First-principles data

film of Li(100) on MgCu2(100) | r2SCAN+rVV10 | work of separation: 1.94 J/m² | shortest distance across: 2.56 Å | contact potential: -1.24 eV
a-SiZrAlON (22.9 at.% Si, 8.1 at.% Zr, 5.9 at.% Al, 47.3 at.% O and 15.8 at.% N) | r2SCAN with HSE06's shift (remark: a learned potential made the glass) | calculated Tauc gap: 3.941 eV | refractive index at 633 nm: 1.826
Mg2 Pb1 Rb4 Sn1 [#38] | HSE06 | calculated least direct gap: 0.52 eV | calculated band gap with spin-orbit coupling: 0.23 eV | calculated least direct gap with spin-orbit coupling: 0.40 eV
Au2GaBi [Pmmn] | r²SCAN | plasma frequency: 5.89 eV | rms Fermi velocity: 9.03 ×10⁵ m/s | resistivity times mean free path: 13.7 ×10⁻¹⁶ Ω m² | lowest plasma frequency: 5.46 eV | highest plasma frequency: 6.39 eV | resistivity times mean free path along best axis: 12.0 ×10⁻¹⁶ Ω m²
Ce1 Co1 K1 Se3 [#63] | r2SCAN+rVV10 | states at the Fermi level per eV per atom of its element (Ce 5d): 0.052 | states at the Fermi level per eV per atom of its element (Ce 4f): 2.09 | states at the Fermi level per eV per atom of its element (Co 3d): 0.20 | states at the Fermi level per eV per atom of its element (Se 4p): 0.016
Ca1 Cu3 Ir4 O12 [#204] | HSE06 | calculated gap of one spin: 2.89 eV
Ca8 In1 [#139] | r²SCAN | interband ε2 (0.5 eV): 93 | interband ε2 (0.75 eV): 42 | interband ε2 (1 eV): 26 | interband ε2 (1.25 eV): 20 | interband ε2 (1.5 eV): 15 | interband ε2 (2 eV): 6.0
Al2 Cl2 S1 Se1 [#6] | r2SCAN+D3(BJ) | calculated band gap: 4.16 eV
Al1 Li1 Mg2 N4 Sr2 [#11] | r2SCAN+U ΔSCF, scaled to measurement | estimated energy of Ce³⁺'s lowest 4f-5d absorption: 1.86 eV
BaCuBr3 [P21/c] | r2SCAN+rVV10 | energy above hull: 23 meV/atom | cohesive energy: 3.81 eV/atom | density: 4.97 g/cm³
C20H30Cl2MnN8O4 [P-1] | r2SCAN+rVV10 | electrons per atom (filled shells, Mn 3d): 5.2 | band centre from the valence band top (filled shells, Mn 3d): -2.13 eV | electrons per atom (filled shells, C 2p): 2.7 | band centre from the valence band top (filled shells, C 2p): -6.33 eV | electrons per atom (filled shells, O 2p): 4.5 | band centre from the valence band top (filled shells, O 2p): -4.83 eV
F6 Fr1 In1 Mg1 [#74] | r²SCAN | electron density of states mass: 0.56 m_e | effective density of conduction states at 300 K: 1.1e+19 per cm³ | distance to the next conduction band: 2.53 eV | hole mass: 11 m_e | hole density of states mass: 13 m_e | effective density of valence states at 300 K: 1.2e+21 per cm³
Ag3 S8 Ti3 [#166] | r²SCAN | colour CIELAB (L*): 67 | colour CIELAB (a*): -6 | colour CIELAB (b*): 9 | colour CIELAB (C*): 11
RbTlGeS3 [C2/m] | r2SCAN+rVV10 shifted to the HSE06 gap | refractive index at long wavelengths: 2.28 | electronic permittivity: 5.21 | refractive index at 589 nm: 2.43 | birefringence at long wavelengths: 0.176 | birefringence at 589 nm: 0.209 | Abbe number: 10
(010)-oriented Cu2 In1 S1 Se2 surface [#9], 17.6 Å film | r²SCAN | surface energy: 0.53 J/m²
As1 C2 Ga1 Nb4 [#187] | r²SCAN | calculated band gap: 0.00 eV